Simulation summary

monoclinic Mg5In2Ga5 (C2/m) by r2SCAN → absorption cross section per unit volume of a small sphere in water from 400 to 700 nm 5.4 μm²/μm³, absorption cross section per unit volume of a small sphere in water from 700 to 1350 nm 1.7 μm²/μm³
Cs2AgF4 (I4/mmm) by r2SCAN → absorption cross section per unit volume of a small sphere in water from 400 to 700 nm 1.0 μm²/μm³, absorption cross section per unit volume of a small sphere in water from 700 to 1350 nm 16 μm²/μm³
hexagonal TiTa2B6 (P6/mmm) by r2SCAN → absorption cross section per unit volume of a small sphere in water from 400 to 700 nm 21 μm²/μm³, absorption cross section per unit volume of a small sphere in water from 700 to 1350 nm 3.9 μm²/μm³
tetragonal Ag2Ga2Bi (P4/mbm) by r2SCAN → absorption cross section per unit volume of a small sphere in water from 400 to 700 nm 8.0 μm²/μm³, absorption cross section per unit volume of a small sphere in water from 700 to 1350 nm 1.9 μm²/μm³
hexagonal YPt2Al3 (P6/mmm) by r2SCAN → absorption cross section per unit volume of a small sphere in water from 400 to 700 nm 25 μm²/μm³, absorption cross section per unit volume of a small sphere in water from 700 to 1350 nm 4.6 μm²/μm³
tetragonal MgRh2Ge (P4/mmm) by r2SCAN → absorption cross section per unit volume of a small sphere in water from 400 to 700 nm 14 μm²/μm³, absorption cross section per unit volume of a small sphere in water from 700 to 1350 nm 6.2 μm²/μm³
monoclinic Y6SnP2Te3 (C2/m) by r²SCAN+rVV10 → absorption cross section per unit volume of a small sphere in water from 400 to 700 nm 13 μm²/μm³, absorption cross section per unit volume of a small sphere in water from 700 to 1350 nm 9.6 μm²/μm³
orthorhombic La2NiIr2 (Immm) by r2SCAN → absorption cross section per unit volume of a small sphere in water from 400 to 700 nm 13 μm²/μm³, absorption cross section per unit volume of a small sphere in water from 700 to 1350 nm 4.3 μm²/μm³
monoclinic La6SbAs3Se2 (C2/m) by r²SCAN+rVV10 → absorption cross section per unit volume of a small sphere in water from 400 to 700 nm 9.3 μm²/μm³, absorption cross section per unit volume of a small sphere in water from 700 to 1350 nm 12 μm²/μm³
Ca2ScAlO (P4/mmm) by r2SCAN → absorption cross section per unit volume of a small sphere in water from 400 to 700 nm 23 μm²/μm³, absorption cross section per unit volume of a small sphere in water from 700 to 1350 nm 4.6 μm²/μm³
tetragonal Ni5InSi (P4/mmm) by r2SCAN → absorption cross section per unit volume of a small sphere in water from 400 to 700 nm 21 μm²/μm³, absorption cross section per unit volume of a small sphere in water from 700 to 1350 nm 3.8 μm²/μm³
Ca3Mg3InGa2 (P-62m) by r2SCAN → absorption cross section per unit volume of a small sphere in water from 400 to 700 nm 17 μm²/μm³, absorption cross section per unit volume of a small sphere in water from 700 to 1350 nm 4.1 μm²/μm³
cubic Pu3F8 (Pm-3m) by r²SCAN+U → absorption cross section per unit volume of a small sphere in water from 400 to 700 nm 2.3 μm²/μm³, absorption cross section per unit volume of a small sphere in water from 700 to 1350 nm 1.1 μm²/μm³
tetragonal Pt5AlGe (P4/mmm) by r2SCAN → absorption cross section per unit volume of a small sphere in water from 400 to 700 nm 10 μm²/μm³, absorption cross section per unit volume of a small sphere in water from 700 to 1350 nm 2.9 μm²/μm³
La2Ag3AuAl4 (P-4m2) by r2SCAN → absorption cross section per unit volume of a small sphere in water from 400 to 700 nm 25 μm²/μm³, absorption cross section per unit volume of a small sphere in water from 700 to 1350 nm 6.8 μm²/μm³
LaYbZn2 (Fm-3m) by r2SCAN → absorption cross section per unit volume of a small sphere in water from 400 to 700 nm 18 μm²/μm³, absorption cross section per unit volume of a small sphere in water from 700 to 1350 nm 6.2 μm²/μm³
trigonal TiTaAlC (P-3m1) by r2SCAN → absorption cross section per unit volume of a small sphere in water from 400 to 700 nm 13 μm²/μm³, absorption cross section per unit volume of a small sphere in water from 700 to 1350 nm 5.2 μm²/μm³
rhombohedral Zr2BBr2 (R-3m) by r²SCAN+rVV10 → absorption cross section per unit volume of a small sphere in water from 400 to 700 nm 14 μm²/μm³, absorption cross section per unit volume of a small sphere in water from 700 to 1350 nm 12 μm²/μm³
orthorhombic La2YRhPd2Sn3 (Amm2) by r2SCAN → absorption cross section per unit volume of a small sphere in water from 400 to 700 nm 13 μm²/μm³, absorption cross section per unit volume of a small sphere in water from 700 to 1350 nm 3.9 μm²/μm³
tetragonal Y2ScMgC (P4/mmm) by r2SCAN → absorption cross section per unit volume of a small sphere in water from 400 to 700 nm 16 μm²/μm³, absorption cross section per unit volume of a small sphere in water from 700 to 1350 nm 7.0 μm²/μm³
Ta6Ru5Pd (Immm) by r2SCAN → absorption cross section per unit volume of a small sphere in water from 400 to 700 nm 9.5 μm²/μm³, absorption cross section per unit volume of a small sphere in water from 700 to 1350 nm 5.4 μm²/μm³
trigonal BaMgZnBi2 (P3m1) by r²SCAN+rVV10 → absorption cross section per unit volume of a small sphere in water from 400 to 700 nm 8.4 μm²/μm³, absorption cross section per unit volume of a small sphere in water from 700 to 1350 nm 1.5 μm²/μm³
hexagonal ErMgPd (P-62m) by r2SCAN → absorption cross section per unit volume of a small sphere in water from 400 to 700 nm 27 μm²/μm³, absorption cross section per unit volume of a small sphere in water from 700 to 1350 nm 5.2 μm²/μm³
Sr2PtAl3 (P63/mmc) by r2SCAN → absorption cross section per unit volume of a small sphere in water from 400 to 700 nm 15 μm²/μm³, absorption cross section per unit volume of a small sphere in water from 700 to 1350 nm 6.2 μm²/μm³
hexagonal La2Zn6Ga3 (P-62m) by r2SCAN → absorption cross section per unit volume of a small sphere in water from 400 to 700 nm 13 μm²/μm³, absorption cross section per unit volume of a small sphere in water from 700 to 1350 nm 5.2 μm²/μm³
cubic BaYRh4 (F-43m) by r2SCAN → absorption cross section per unit volume of a small sphere in water from 400 to 700 nm 15 μm²/μm³, absorption cross section per unit volume of a small sphere in water from 700 to 1350 nm 3.4 μm²/μm³
rhombohedral Ni2RuPtAl4 (R-3m) by r2SCAN → absorption cross section per unit volume of a small sphere in water from 400 to 700 nm 23 μm²/μm³, absorption cross section per unit volume of a small sphere in water from 700 to 1350 nm 5.3 μm²/μm³
tetragonal PtAu2Zn (P4mm) by r2SCAN → absorption cross section per unit volume of a small sphere in water from 400 to 700 nm 25 μm²/μm³, absorption cross section per unit volume of a small sphere in water from 700 to 1350 nm 3.1 μm²/μm³
tetragonal La2ScPt4Ga3 (P-4m2) by r2SCAN → absorption cross section per unit volume of a small sphere in water from 400 to 700 nm 20 μm²/μm³, absorption cross section per unit volume of a small sphere in water from 700 to 1350 nm 6.4 μm²/μm³
monoclinic SrAu2Sn2 (C2/m) by r2SCAN → absorption cross section per unit volume of a small sphere in water from 400 to 700 nm 17 μm²/μm³, absorption cross section per unit volume of a small sphere in water from 700 to 1350 nm 7.5 μm²/μm³
Sc3Co2NiSn3 (P-62m) by r2SCAN → absorption cross section per unit volume of a small sphere in water from 400 to 700 nm 11 μm²/μm³, absorption cross section per unit volume of a small sphere in water from 700 to 1350 nm 3.6 μm²/μm³
orthorhombic ScAg6Zn5 (Cmmm) by r2SCAN → absorption cross section per unit volume of a small sphere in water from 400 to 700 nm 15 μm²/μm³, absorption cross section per unit volume of a small sphere in water from 700 to 1350 nm 3.2 μm²/μm³